DFT results

We ran r2SCAN+rVV10 on Hg₂GeSe in P-3m1, trigonal and found that its volume of the conventional unit cell is 196.2 Å³ and its number of formula units Z is 2.

When roquesite (CuInS₂) is calculated with r2SCAN+rVV10, the volume of the conventional unit cell (16 atoms) is 334.9 Å³ and the volume per atom is 20.93 Å³.

When HfTaW₂Si₄ in Pmmm, orthorhombic is calculated with DFT-PBEsol, the volume of the conventional unit cell is 121.0 Å³ and the number of atoms in the cell is 8.

We ran hybrid DFT (HSE06) on Pb₂BiMgTiNbO₉ in P3c1, trigonal and found that its volume of the conventional unit cell (Z = 2) is 392.1 Å³.

We ran MACE-MPA-0 (machine-learned potential) on SiGe₈C in R3m, rhombohedral and found that its volume of the conventional unit cell (hexagonal axes) is 623.1 Å³ and its number of atoms in the cell is 30.

We ran DFT-PBEsol on BaAgNiP₂ in I-4m2, tetragonal and found that its volume of the conventional unit cell (10 atoms) is 195.2 Å³ and its volume per atom is 19.52 Å³.

When Ag₆InSn in P-6m2, hexagonal is calculated with DFT (LDA), the volume of the conventional unit cell is 138.7 Å³ and the number of atoms in the cell is 8.

We ran DFT-PBE on cubic perovskite PbSnO₃ and found that its volume of the conventional unit cell is 70.25 Å³ and its number of atoms in the cell is 5.

We ran r2SCAN+rVV10 on InGaS2 in R3m and found that its volume of the conventional unit cell (hexagonal axes, 12 atoms) is 286.3 Å³.

We ran SevenNet-l3i5+D3(BJ) (machine-learned potential) on Sr₆GaN₅ in P6₃/mcm, hexagonal and found that its volume of the conventional unit cell (24 atoms) is 494.6 Å³.

We ran DFT-PBEsol on NaBa₄B₃N₆ in Im-3m, cubic and found that its volume of the conventional unit cell is 481.3 Å³ and its number of atoms in the cell is 28.

When ScTiSn in P4/nmm, tetragonal is calculated with DFT (r2SCAN), the volume of the conventional unit cell (Z = 2) is 129.7 Å³ and the volume per atom is 21.62 Å³.

When CsWSO₆ in P312, trigonal is calculated with DFT (r2SCAN), the volume of the conventional unit cell (Z = 1) is 143.6 Å³.

We ran MACE-MPA-0 (machine-learned potential) on TiW₃ in P4/mmm, tetragonal and found that its volume of the conventional unit cell is 64.12 Å³ and its number of atoms in the cell is 4.

When RbIrO₃ in P6₃/mmc, hexagonal is calculated with DFT (r2SCAN), the volume of the conventional unit cell (Z = 12) is 919.8 Å³ and the volume per atom is 15.33 Å³.

When NbCo₂ in Fd-3m, cubic is calculated with DFT-PBEsol, the volume of the conventional unit cell (24 atoms) is 292.2 Å³.

When K₂PtBr₄ in P4/mmm, tetragonal is calculated with HSE06+D3, the volume of the conventional unit cell is 221.1 Å³ and the number of formula units Z is 1.

We ran SCAN on LiVOsSi in F-43m, cubic and found that its volume of the conventional unit cell (16 atoms) is 197.0 Å³.

We ran r2SCAN+U on MnTa2O6 in P42/mnm and found that its volume of the conventional unit cell is 212.9 Å³ and its number of formula units Z is 2.

When Zn₂NbOCl₆ in C2/m, monoclinic is calculated with r2SCAN+rVV10, the volume of the conventional unit cell (Z = 4) is 885.6 Å³.

We ran hybrid DFT (HSE06) on inverse Heusler Fe₂CoSi in F-43m, cubic (remark: doubtful) and found that its volume of the conventional unit cell (16 atoms) is 179.4 Å³ and its volume per atom is 11.21 Å³.

We ran r2SCAN+rVV10 on In₄As₃P in P-43m, cubic and found that its volume of the conventional unit cell is 219.4 Å³, its number of formula units Z is 1 and its volume per atom is 27.43 Å³.

We ran r2SCAN+U+rVV10 on FeO(OH)·H₂O in P2₁/c, monoclinic and found that its volume of the conventional unit cell (28 atoms) is 200.8 Å³.

We ran PET-OMAD-S (machine-learned potential) on TaNb₅C₆ in P-6, hexagonal and found that its volume of the conventional unit cell (Z = 1) is 143.6 Å³.